B4AsSb3 (space group I-42m); DFT-PBEsol; unit cell volume: 268.3 Å³; number of atoms in the cell: 16
AgBeF3 (space group Cmc21); r²SCAN+rVV10; unit cell volume (20 atoms): 234.2 Å³; volume per atom: 11.71 Å³
TiNb2Mo intermetallic (space group Fm-3m); DFT-PBEsol; unit cell volume (Z = 4): 263.2 Å³; volume per atom: 16.45 Å³
Li2CdSi (lithium cadmium silicide) (space group P63/mmc); DFT-r2SCAN; unit cell volume: 142.5 Å³; number of formula units Z: 2; volume per atom: 17.81 Å³
Sr2MgIn4Al3 intermetallic (space group P-4m2); DFT-r2SCAN; unit cell volume (10 atoms): 257.4 Å³; volume per atom: 25.74 Å³
Ga3As2Sb (space group I-4m2); DFT (LDA); unit cell volume (12 atoms): 286.8 Å³
Sc4GeSe3 (space group P2/c); DFT-PBEsol; unit cell volume: 317.4 Å³; number of formula units Z: 2
LiSn2I5 (lithium tin iodide) (space group C2); DFT-PBEsol; unit cell volume (16 atoms): 606.4 Å³
Cr2MoRh9 intermetallic (space group P-3m1); DFT-HSE06 (remark: doubtful); unit cell volume: 163.9 Å³; number of formula units Z: 1; volume per atom: 13.65 Å³
CrB-type CaSi; DFT-PBEsol; unit cell volume: 184.6 Å³; number of atoms in the cell: 8
cooperite (PtS); DFT-HSE06; unit cell volume (4 atoms): 74.52 Å³
Ag4Al intermetallic (space group I4/m); r²SCAN+D4; unit cell volume: 165.6 Å³; number of formula units Z: 2
Ti2NTe2 (space group I4/mmm); r²SCAN+D4; unit cell volume: 223.4 Å³; number of formula units Z: 2
ZnSc4Zr intermetallic (space group P4/mmm); optB88-vdW; unit cell volume (6 atoms): 132.1 Å³; volume per atom: 22.01 Å³
γ-PdCl2 (space group P21/c); r²SCAN+rVV10; unit cell volume (Z = 2): 130.0 Å³
AsCl9 (space group P-1); r²SCAN+D4; unit cell volume (20 atoms): 589.0 Å³; volume per atom: 29.45 Å³
InGaSbAs (space group P3m1); DFT (LDA); unit cell volume (4 atoms): 112.5 Å³; volume per atom: 28.13 Å³
CsBaAu2 intermetallic (space group Pmmn); DFT-PBE; unit cell volume: 307.5 Å³; number of atoms in the cell: 8
W2Sn2Te5S3 (space group P1); r²SCAN+rVV10; unit cell volume: 319.3 Å³; number of atoms in the cell: 12; volume per atom: 26.60 Å³
ScPd2Li intermetallic (space group Fm-3m); AM05; unit cell volume: 245.6 Å³; number of formula units Z: 4; volume per atom: 15.35 Å³
MgTiHgGa intermetallic (space group Pmmm); DFT-r2SCAN; unit cell volume: 70.81 Å³; number of formula units Z: 1
GaAl2N3 (gallium aluminum nitride) (space group Imm2); DFT-r2SCAN; unit cell volume: 128.9 Å³; number of formula units Z: 2
Y2RhGeSi (space group C2/m); DFT-r2SCAN; unit cell volume (Z = 4): 405.8 Å³
Ba2Au intermetallic (space group I4/mmm); DFT-HSE06; unit cell volume: 255.8 Å³; number of formula units Z: 2; volume per atom: 42.63 Å³